DFT results

Mg₃Ag₄Al in I4/mmm; r²SCAN; zz component of the Ag electric-field-gradient tensor in its principal axis system 1.49 ×10²¹ V/m²; (Vxx − Vyy)/Vzz at the Ag site 0.93; zz component of the Al electric-field-gradient tensor in its principal axis system 0.27 ×10²¹ V/m²; (Vxx − Vyy)/Vzz at the Al site 0.00; Al NQCC (absolute value) 0.960 MHz; highest Al NQR frequency 0.288 MHz
Zr₄Ni in C2/m; r²SCAN; zz component of the Ni electric-field-gradient tensor in its principal axis system -1.39 ×10²¹ V/m²; (Vxx − Vyy)/Vzz at the Ni site 0.09; Ni NQCC (absolute value) 5.44 MHz; highest Ni NQR frequency 2.72 MHz
PdCuZnAl in P4mm; r²SCAN; zz component of the Pd electric-field-gradient tensor in its principal axis system 0.82 ×10²¹ V/m²; (Vxx − Vyy)/Vzz at the Pd site 0.00; Pd NQCC (absolute value) 13.1 MHz; highest Pd NQR frequency 3.92 MHz; zz component of the Cu electric-field-gradient tensor in its principal axis system -0.93 ×10²¹ V/m²; (Vxx − Vyy)/Vzz at the Cu site 0.00
SbTeAt in P3m1; r2SCAN+rVV10; zz component of the Sb electric-field-gradient tensor in its principal axis system 0.77 ×10²¹ V/m²; (Vxx − Vyy)/Vzz at the Sb site 0.00; Sb NQCC (absolute value) 10.2 MHz; highest Sb NQR frequency 3.05 MHz; zz component of the Te electric-field-gradient tensor in its principal axis system -7.44 ×10²¹ V/m²; (Vxx − Vyy)/Vzz at the Te site 0.00
Rb₂ThTeO₆ in Fm3̄m; r²SCAN; zz component of the Rb electric-field-gradient tensor in its principal axis system 0.00 ×10²¹ V/m²; zz component of the Th electric-field-gradient tensor in its principal axis system 0.00 ×10²¹ V/m²; zz component of the Te electric-field-gradient tensor in its principal axis system 0.00 ×10²¹ V/m²; zz component of the O electric-field-gradient tensor in its principal axis system 11.2 ×10²¹ V/m²; (Vxx − Vyy)/Vzz at the O site 0.00; O NQCC (absolute value) 6.96 MHz
YBi₂InO₆ in P2₁/c; r²SCAN; zz component of the Y electric-field-gradient tensor in its principal axis system 3.24 ×10²¹ V/m²; (Vxx − Vyy)/Vzz at the Y site 1; zz component of the Bi electric-field-gradient tensor in its principal axis system 17.9 ×10²¹ V/m²; (Vxx − Vyy)/Vzz at the Bi site 0.26; Bi NQCC (absolute value) 182 MHz; highest Bi NQR frequency 30.2 MHz
ErBi₂O₄Br in P4/mmm; r²SCAN; zz component of the Bi electric-field-gradient tensor in its principal axis system -24.3 ×10²¹ V/m²; (Vxx − Vyy)/Vzz at the Bi site 0.00; Bi NQCC (absolute value) 248 MHz; highest Bi NQR frequency 41.3 MHz; zz component of the O electric-field-gradient tensor in its principal axis system 6.25 ×10²¹ V/m²; (Vxx − Vyy)/Vzz at the O site 0.92
Ba₅Al₂Sn₅ in C2/m; r²SCAN; zz component of the Al electric-field-gradient tensor in its principal axis system 2.26 ×10²¹ V/m²; (Vxx − Vyy)/Vzz at the Al site 0.03; Al NQCC (absolute value) 8.01 MHz; highest Al NQR frequency 2.40 MHz
SrLaAgTe₂Se in Cmcm; r2SCAN+rVV10; zz component of the Se electric-field-gradient tensor in its principal axis system -11.2 ×10²¹ V/m²; (Vxx − Vyy)/Vzz at the Se site 0.95
AlMo₄S₈ in R3m; r²SCAN; zz component of the Al electric-field-gradient tensor in its principal axis system 0.23 ×10²¹ V/m²; (Vxx − Vyy)/Vzz at the Al site 0.00; Al NQCC (absolute value) 0.812 MHz; highest Al NQR frequency 0.244 MHz
Mg₃ZrCo₈ in R3m; r²SCAN; zz component of the Zr electric-field-gradient tensor in its principal axis system -1.19 ×10²¹ V/m²; (Vxx − Vyy)/Vzz at the Zr site 0.00; Zr NQCC (absolute value) 5.05 MHz; highest Zr NQR frequency 1.52 MHz
CaAu₃ in Pmmn; r²SCAN; zz component of the Ca electric-field-gradient tensor in its principal axis system 0.62 ×10²¹ V/m²; (Vxx − Vyy)/Vzz at the Ca site 0.34; Ca NQCC (absolute value) 0.612 MHz; highest Ca NQR frequency 0.130 MHz